Simulation summary

With r²SCAN, we obtain for Ga2ZnAu2La (P-3m1, No. 164) a volume of the unit cell of 120.1 Å³ and a number of atoms in the cell of 6.
With HSE, we obtain for GaInSrTe4 (I222, No. 23) a conventional cell volume (14 atoms) of 486.1 Å³ and a volume per atom of 34.72 Å³.
With r²SCAN, we obtain for BiIn (R-3m, No. 166) a unit-cell volume (hexagonal axes, Z = 3) of 177.1 Å³.
Calculations on TlPd3 (Pm-3m, No. 221) with r²SCAN yield a unit-cell volume (Z = 1) of 66.24 Å³ and a volume per atom of 16.56 Å³.
With r2SCAN+D3(BJ), we obtain for Sc2CF2 (R-3m, No. 166) a unit cell volume (hexagonal axes, Z = 3) of 194.7 Å³.
Calculations on AlAuMg2Se4 (I-42m, No. 121) with r2SCAN+rVV10 yield a conventional cell volume of 398.7 Å³ and a number of formula units Z of 2.
With PET-MAD-S 1.6+D3(BJ) (machine-learned potential), we obtain for zinc-blende ZnS (F-43m) a cell volume V of 154.2 Å³ and a number of formula units Z of 4.
Calculations on CuC2P3 (Cmcm) with HSE06+D3(BJ) (remark: doubtful: it relaxed to a cell whose proportions differ from the given one's by over 8%) yield a unit-cell volume of 349.1 Å³ and a number of formula units Z of 4.
With r2SCAN+rVV10, we obtain for HgLi2SiSe4 (I-42m, No. 121) a cell volume of 757.8 Å³ and a number of atoms in the cell of 32.
Calculations on tetragonal Mn2B (I4/mcm, No. 140) with vdW-DF2 yield a cell volume (12 atoms) of 112.2 Å³ and a volume per atom of 9.350 Å³.
With SevenNet-0 (machine-learned potential), we obtain for Zn3Cd2Se3Te2 (R3m, No. 160) a cell volume V (hexagonal axes) of 852.8 Å³ and a number of atoms in the cell of 30.
With r²SCAN, we obtain for Al6ZrSc2 (P6/mmm, No. 191) a volume of the conventional unit cell of 163.0 Å³, a number of atoms in the cell of 9 and a volume per atom of 18.11 Å³.